PbZrO3 [Amm2] by r²SCAN -> volume of the unit cell (Z = 2) 146.9 Å³, volume per atom 14.69 Å³
LiCu<sub>5</sub>I<sub>6</sub> [P3m1] by r²SCAN+D4 -> volume of the unit cell 326.4 Å³, number of atoms in the cell 12
MgFeSiO<sub>4</sub> [Imma] by r²SCAN+U -> volume of the unit cell (28 atoms) 272.2 Å³, volume per atom 9.720 Å³
La<sub>3</sub>Th [Pm-3m] by r²SCAN -> volume of the unit cell (Z = 1) 140.2 Å³
NiRhO3 [R-3] by r²SCAN -> volume of the unit cell (hexagonal axes) 296.7 Å³, number of formula units Z 6
Ba<sub>3</sub>Eu<sub>2</sub>MoO<sub>9</sub> [C2/m] by r²SCAN -> volume of the unit cell (Z = 2) 479.1 Å³
SrIn2O4 [Fd-3m] by r²SCAN -> volume of the unit cell 849.3 Å³, number of atoms in the cell 56
RbKTl2Au4Te4 [C2/m] by r²SCAN -> volume of the unit cell (24 atoms) 755.4 Å³
3R-CuInO<sub>2</sub> by PET-OMat-S (machine-learned potential) -> volume of the unit cell (hexagonal axes) 170.9 Å³, number of atoms in the cell 12, volume per atom 14.24 Å³
MgCu2-type CaAl<sub>2</sub> by GGA-PBEsol -> volume of the unit cell 500.9 Å³, number of atoms in the cell 24
YScC [F-43m] by r²SCAN -> volume of the unit cell 985.9 Å³, number of formula units Z 16
Sc<sub>5</sub>MnCu<sub>4</sub> [P4/mmm] by GGA-PBEsol -> volume of the unit cell 163.2 Å³, number of formula units Z 1, volume per atom 16.32 Å³
LaBiCu<sub>2</sub>O<sub>2</sub>Te<sub>2</sub> [P4mm] by r²SCAN -> volume of the unit cell (8 atoms) 160.4 Å³, volume per atom 20.05 Å³
cinnabar-type HgSe by r²SCAN -> volume of the unit cell (6 atoms) 167.1 Å³, volume per atom 27.85 Å³
trigonal Te [P3<sub>1</sub>21] by RPBE+D3 -> volume of the unit cell 101.6 Å³, number of atoms in the cell 3, volume per atom 33.86 Å³
In<sub>3</sub>GaP<sub>3</sub>As [Cm] by MACE-MPA-0 (machine-learned potential) -> volume of the unit cell 413.8 Å³, number of atoms in the cell 16
Nb6BiSb [Pm-3] by r²SCAN -> volume of the unit cell (Z = 1) 150.2 Å³
Li<sub>4</sub>Ti<sub>4</sub>Pt<sub>4</sub>Al<sub>3</sub>Ga [I4mm] by PET-OMAD-S (machine-learned potential) -> volume of the unit cell (32 atoms) 472.6 Å³
BaAgInTe<sub>3</sub> [P2<sub>1</sub>/m] by r²SCAN+rVV10 -> volume of the unit cell (12 atoms) 422.5 Å³
GeSnO4 [Cmmm] by SevenNet-l3i5 (machine-learned potential) -> volume of the unit cell 133.8 Å³, number of atoms in the cell 12
TiNi<sub>2</sub>CuAl<sub>2</sub> [Amm2] by r²SCAN -> volume of the unit cell 151.7 Å³, number of atoms in the cell 12, volume per atom 12.64 Å³
CaPuCl<sub>6</sub> [R-3] by r²SCAN+U -> volume of the unit cell (hexagonal axes, 24 atoms) 700.8 Å³
Mg6S5Se [P3m1] by WC -> volume of the unit cell (Z = 1) 277.5 Å³
Pt<sub>2</sub>Ni [Cmcm] by r²SCAN -> volume of the unit cell 167.5 Å³, number of formula units Z 4, volume per atom 13.96 Å³
In<sub>3</sub>AlSbAs<sub>3</sub> [R3m] by LC-ωPBE+SOC -> volume of the unit cell (hexagonal axes, 24 atoms) 649.6 Å³
Sc2BiS [R-3m] by SevenNet-l3i5 (machine-learned potential) -> volume of the unit cell (hexagonal axes) 267.7 Å³, number of atoms in the cell 12
K<sub>3</sub>Al<sub>2</sub>(PO<sub>4</sub>)<sub>3</sub> [Pna2<sub>1</sub>] by r²SCAN -> volume of the unit cell 1240 Å³, number of formula units Z 4
body-centered cubic Au by GGA-PBEsol -> volume of the unit cell 34.71 Å³, number of atoms in the cell 2
Cs<sub>2</sub>KBi [F-43m] by r²SCAN -> volume of the unit cell 753.3 Å³, number of atoms in the cell 16
CdZn<sub>2</sub>O<sub>3</sub> [I-4m2] by DFT-LDA -> volume of the unit cell (Z = 2) 149.8 Å³
BaAg2P2 [I4/mmm] by GGA-PBEsol -> volume of the unit cell (10 atoms) 203.5 Å³
BaHgSe<sub>2</sub> [R-3m] by GGA-PBE -> volume of the unit cell (hexagonal axes) 547.5 Å³, number of atoms in the cell 12